Simulation summary

## gallium aluminum nitride (GaAlN2) (space group Cm)
DFT-PBEsol results
unit cell volume: 261.9 Å³
number of formula units Z: 6
volume per atom: 10.91 Å³

## CSi4 (space group Imma)
DFT-r2SCAN results
cell volume: 329.4 Å³
number of atoms in the cell: 20

## SnGeO4 (space group R-3m)
rigid-ion Morse (force field) results
unit-cell volume (hexagonal axes): 888.2 Å³
number of atoms in the cell: 36

## SrO (strontia) (space group Pm-3m)
PET-OMAD-S (machine-learned potential) results
volume of the conventional unit cell (2 atoms): 29.22 Å³
volume per atom: 14.61 Å³

## Ni2Ge (dinickel germanide) (space group Pnma)
PET-MAD-S 1.6 (machine-learned potential) results
cell volume V (12 atoms): 138.5 Å³

## CuF6KNaRb (space group F-43m)
SevenNet-0 (machine-learned potential) results
cell volume V: 607.9 Å³
number of atoms in the cell: 40

## CsCl-type osmium monosilicide
r2SCAN+rVV10 results
unit cell volume (2 atoms): 25.16 Å³

## potassium sodium oxide (K7NaO4) (space group Imm2)
DFT-r2SCAN results
cell volume V: 581.7 Å³
number of formula units Z: 2

## cobalt nickel germanide (Co7NiGe4) (space group C2/m)
DFT-PBEsol results
unit-cell volume (Z = 2): 266.8 Å³

## F2O3S2Sn (space group P3121)
DFT (LDA) results
unit-cell volume: 334.0 Å³
number of formula units Z: 3

## In4AlN3Sb2 (space group Cm)
DFT-r2SCAN results
cell volume (20 atoms): 413.7 Å³

## sodium scandium silver arsenide (NaScAg2As2) (space group P-62m)
DFT-PBE results
unit cell volume: 362.1 Å³
number of atoms in the cell: 18

## intermetallic TiPtRu2 (space group P4/mmm)
DFT (LDA) results
volume of the unit cell: 54.84 Å³
number of formula units Z: 1
volume per atom: 13.71 Å³

## intermetallic CsSnBi (space group Cmc21)
DFT-PBEsol results
conventional cell volume (12 atoms): 506.9 Å³

## D022 MoNi3
DFT-PBEsol results
volume of the unit cell: 91.55 Å³
number of formula units Z: 2

## zirconium indium carbide (Zr4InC3) (space group R-3m)
DFT-r2SCAN results
volume of the conventional unit cell (hexagonal axes): 377.5 Å³
number of formula units Z: 3

## strontium silver zinc antimonide (Sr3Ag2Zn2Sb4) (space group P-3m1)
PET-OMAD-S (machine-learned potential) results
unit-cell volume (11 atoms): 298.1 Å³
volume per atom: 27.10 Å³

## Cl3Gd2LaO3 (space group Pmmn)
DFT-PBE results
unit cell volume (18 atoms): 333.9 Å³

## indium aluminum antimonide (InAl6Sb7) (space group R3m)
PET-OMat-S (machine-learned potential) results
unit cell volume (hexagonal axes, 42 atoms): 1305 Å³

## palladium rhodium telluride (Pd3RhTe8) (space group C2/m)
r2SCAN+rVV10 results
conventional cell volume: 586.1 Å³
number of formula units Z: 2

## rhodium tin antimonide (Rh4SnSb3) (space group Pm)
DFT-r2SCAN results
conventional cell volume (Z = 1): 148.1 Å³

## Ag2Ni2AsO6 (space group C2/m)
DFT-r2SCAN results
unit cell volume (Z = 2): 269.3 Å³
volume per atom: 12.24 Å³

## 2H-WSSe (space group P63mc)
PBE+D3(BJ) results
unit cell volume (6 atoms): 111.3 Å³

## NbS2Se6W3 (space group Pm)
PBE+D3(BJ) results
unit-cell volume (Z = 1): 233.0 Å³